| Formula | Space group | Theory | Remark | Result |
|---|---|---|---|---|
| C18H12Cl4 | P-1 | HSE06+D3(BJ) | doubtful: the cell isn't fully relaxed | unit cell volume (34 atoms) 402.8 Å³ |
| BeInF5 | C2/c | r2SCAN+rVV10 | - | unit cell volume 391.4 Å³; number of formula units Z 4 |
| Zn3Cd3S4Se2 | P3m1 | PBEsol | - | unit cell volume 275.6 Å³; number of atoms in the cell 12 |
| Al5Ag2Ta | I4/mmm | HSE06 | - | unit cell volume (Z = 2) 263.4 Å³; volume per atom 16.46 Å³ |
| Zn4S3Cl2 | Cmc21 | r2SCAN+rVV10 | - | unit cell volume (36 atoms) 744.1 Å³; volume per atom 20.67 Å³ |
| Zn3Cd2MgSe6 | P3m1 | r2SCAN | - | unit cell volume 303.3 Å³; number of formula units Z 1 |
| TlAu3S2 | R-3m | r2SCAN+rVV10 | - | unit cell volume (hexagonal axes) 493.4 Å³; number of formula units Z 3; volume per atom 27.41 Å³ |
| SnS | P63/mmc | rVV10 | - | unit cell volume 104.0 Å³; number of atoms in the cell 4 |
| Cu3Ba2NaS5 | C2/m | PBE | - | unit cell volume 953.0 Å³; number of formula units Z 4 |
| Ga2ZnMg4 | Cmcm | r2SCAN | - | unit cell volume 548.0 Å³; number of atoms in the cell 28 |
| AcC2 | I4/mmm | r2SCAN | - | unit cell volume (Z = 2) 114.2 Å³; volume per atom 19.03 Å³ |
| MnK2Cl6 | Fm-3m | r2SCAN+U | - | unit cell volume (Z = 4) 915.5 Å³ |
| CuMn2Sr2As2O2 | I-4m2 | r2SCAN | - | unit cell volume (18 atoms) 306.4 Å³; volume per atom 17.02 Å³ |
| VCrO4 | Pna21 | r2SCAN+U | - | unit cell volume (Z = 4) 233.8 Å³ |
| NiIrSb | P4/nmm | PET-OMat-S (machine-learned potential) | - | unit cell volume (Z = 2) 94.79 Å³ |
| CdS | R3m | r2SCAN | - | unit cell volume (hexagonal axes) 761.9 Å³; number of atoms in the cell 30; volume per atom 25.40 Å³ |
| Mo2S3Se | P3m1 | PBE+D3(BJ) | - | unit cell volume 106.9 Å³; number of formula units Z 1 |
| MgIn3Ga2O8 | Imm2 | HSE06 | - | unit cell volume 343.4 Å³; number of atoms in the cell 28; volume per atom 12.26 Å³ |
| RuAl3 | Pm-3n | r2SCAN | - | unit cell volume 115.2 Å³; number of atoms in the cell 8 |
| AlMg2NaSe4 | I-42m | PBEsol | - | unit cell volume 417.8 Å³; number of atoms in the cell 16 |
| RuWVC | P-6m2 | SevenNet-l3i5 (machine-learned potential) | - | unit cell volume (8 atoms) 98.80 Å³ |
| TaAlPb2O6 | P4/mmm | PBEsol | - | unit cell volume 122.1 Å³; number of formula units Z 1 |
| B2 MgLi | Pm-3m | r2SCAN | - | unit cell volume 39.77 Å³; number of atoms in the cell 2 |
| Zn4Au4Y3 | Immm | r2SCAN | - | unit cell volume (Z = 2) 440.9 Å³; volume per atom 20.04 Å³ |
| alpha-Li3Sb | - | r2SCAN | - | unit cell volume (Z = 2) 157.5 Å³ |
| In4PN2Sb | I-4 | PBEsol | - | unit cell volume (16 atoms) 343.1 Å³ |
| MoMg2Cs4P4 | P-42m | r2SCAN | - | unit cell volume 352.1 Å³; number of formula units Z 1 |
| Be2GeO4 | Pnma | r2SCAN | - | unit cell volume (Z = 4) 253.4 Å³ |
| Au | Fm-3m | PBE | - | unit cell volume (4 atoms) 71.68 Å³ |
| AlIn2AsSb2 | Imm2 | PBEsol | - | unit cell volume 364.8 Å³; number of atoms in the cell 12 |
| ordered InP0.5As0.5 | I-42d | PBE | - | unit cell volume 447.1 Å³; number of atoms in the cell 16 |
| PbO | Pnma | LDA | doubtful | unit cell volume 141.9 Å³; number of formula units Z 4 |